Calculated properties

TiFe14Ga (space group Cmmm); DFT (r2SCAN); orbital-resolved DOS at E_F for Ti 3d (eV⁻¹ per Ti atom) 0.35; orbital-resolved DOS at E_F for Fe 3d (eV⁻¹ per Fe atom) 0.49; orbital-resolved DOS at E_F for Ga 4s (eV⁻¹ per Ga atom) 0.032; orbital-resolved DOS at E_F for Ga 4p (eV⁻¹ per Ga atom) 0.34
BaCo2Ga6Al3 (space group P6/mmm); DFT (r2SCAN); orbital-resolved DOS at E_F for Ba 5d (eV⁻¹ per Ba atom) 0.15; orbital-resolved DOS at E_F for Co 3d (eV⁻¹ per Co atom) 0.19; orbital-resolved DOS at E_F for Ga 4s (eV⁻¹ per Ga atom) 0.007; orbital-resolved DOS at E_F for Ga 4p (eV⁻¹ per Ga atom) 0.10; orbital-resolved DOS at E_F for Al 3p (eV⁻¹ per Al atom) 0.050
WC-type TaN; DFT (r2SCAN); orbital-resolved DOS at E_F for Ta 5d (eV⁻¹ per Ta atom) 0.051; orbital-resolved DOS at E_F for N 2p (eV⁻¹ per N atom) 0.002
FePtP (space group P4/nmm); DFT (r2SCAN); orbital-resolved DOS at E_F for Fe 3d (eV⁻¹ per Fe atom) 0.90; orbital-resolved DOS at E_F for Pt 5d (eV⁻¹ per Pt atom) 0.17; orbital-resolved DOS at E_F for P 3p (eV⁻¹ per P atom) 0.073
La2HfFe9 (space group R-3m); DFT (r2SCAN); orbital-resolved DOS at E_F for La 5d (eV⁻¹ per La atom) 0.56; orbital-resolved DOS at E_F for La 4f (eV⁻¹ per La atom) 0.10; orbital-resolved DOS at E_F for Hf 5d (eV⁻¹ per Hf atom) 0.71; orbital-resolved DOS at E_F for Fe 3d (eV⁻¹ per Fe atom) 0.60
Ti4N3 (space group C2/m); DFT (r2SCAN); orbital-resolved DOS at E_F for Ti 3d (eV⁻¹ per Ti atom) 0.57; orbital-resolved DOS at E_F for N 2p (eV⁻¹ per N atom) 0.070
Ba2InZrO6 (space group P4/mmm); DFT (r2SCAN); orbital-resolved DOS at E_F for Ba 5d (eV⁻¹ per Ba atom) 0.030; orbital-resolved DOS at E_F for In 5s (eV⁻¹ per In atom) 0.002; orbital-resolved DOS at E_F for In 5p (eV⁻¹ per In atom) 0.013; orbital-resolved DOS at E_F for Zr 4d (eV⁻¹ per Zr atom) 0.010; orbital-resolved DOS at E_F for O 2p (eV⁻¹ per O atom) 0.77
Sr3Pd2Cu3 (space group Cmcm); DFT (r2SCAN); orbital-resolved DOS at E_F for Sr 4d (eV⁻¹ per Sr atom) 0.37; orbital-resolved DOS at E_F for Pd 4d (eV⁻¹ per Pd atom) 0.13; orbital-resolved DOS at E_F for Cu 3d (eV⁻¹ per Cu atom) 0.078
Ca3Cu4Ga4 (space group I-43m); DFT (r2SCAN); orbital-resolved DOS at E_F for Ca 3d (eV⁻¹ per Ca atom) 0.51; orbital-resolved DOS at E_F for Cu 3d (eV⁻¹ per Cu atom) 0.15; orbital-resolved DOS at E_F for Ga 4s (eV⁻¹ per Ga atom) 0.034; orbital-resolved DOS at E_F for Ga 4p (eV⁻¹ per Ga atom) 0.66
Sc2SbS (space group R3m); DFT (r2SCAN); orbital-resolved DOS at E_F for Sc 3d (eV⁻¹ per Sc atom) 0.92; orbital-resolved DOS at E_F for Sb 5s (eV⁻¹ per Sb atom) 0.006; orbital-resolved DOS at E_F for Sb 5p (eV⁻¹ per Sb atom) 0.15; orbital-resolved DOS at E_F for S 3p (eV⁻¹ per S atom) 0.041
Y2RhSn (space group P21/m); DFT (r2SCAN); orbital-resolved DOS at E_F for Y 4d (eV⁻¹ per Y atom) 0.37; orbital-resolved DOS at E_F for Rh 4d (eV⁻¹ per Rh atom) 0.26; orbital-resolved DOS at E_F for Sn 5s (eV⁻¹ per Sn atom) 0.032; orbital-resolved DOS at E_F for Sn 5p (eV⁻¹ per Sn atom) 0.45
Y2ScCBi (space group P4/mmm); DFT (r2SCAN); orbital-resolved DOS at E_F for Y 4d (eV⁻¹ per Y atom) 0.72; orbital-resolved DOS at E_F for Sc 3d (eV⁻¹ per Sc atom) 1.14; orbital-resolved DOS at E_F for C 2p (eV⁻¹ per C atom) 0.095; orbital-resolved DOS at E_F for Bi 6s (eV⁻¹ per Bi atom) 0.035; orbital-resolved DOS at E_F for Bi 6p (eV⁻¹ per Bi atom) 0.081
ZrNiAl-type LaPdSn; DFT (r2SCAN); orbital-resolved DOS at E_F for La 5d (eV⁻¹ per La atom) 0.31; orbital-resolved DOS at E_F for La 4f (eV⁻¹ per La atom) 0.031; orbital-resolved DOS at E_F for Pd 4d (eV⁻¹ per Pd atom) 0.092; orbital-resolved DOS at E_F for Sn 5s (eV⁻¹ per Sn atom) 0.027; orbital-resolved DOS at E_F for Sn 5p (eV⁻¹ per Sn atom) 0.16
Ag2Au3 (space group I4/mmm); DFT (r2SCAN); orbital-resolved DOS at E_F for Ag 4d (eV⁻¹ per Ag atom) 0.043; orbital-resolved DOS at E_F for Au 5d (eV⁻¹ per Au atom) 0.078
Y4Ru2CuZn (space group R-3m); DFT (r2SCAN); orbital-resolved DOS at E_F for Y 4d (eV⁻¹ per Y atom) 0.64; orbital-resolved DOS at E_F for Ru 4d (eV⁻¹ per Ru atom) 0.51; orbital-resolved DOS at E_F for Cu 3d (eV⁻¹ per Cu atom) 0.14; orbital-resolved DOS at E_F for Zn 3d (eV⁻¹ per Zn atom) 0.012
Sr2MgAl3Ge4 (space group P-4m2); DFT (r2SCAN); orbital-resolved DOS at E_F for Sr 4d (eV⁻¹ per Sr atom) 0.19; orbital-resolved DOS at E_F for Al 3p (eV⁻¹ per Al atom) 0.23; orbital-resolved DOS at E_F for Ge 4s (eV⁻¹ per Ge atom) 0.061; orbital-resolved DOS at E_F for Ge 4p (eV⁻¹ per Ge atom) 0.19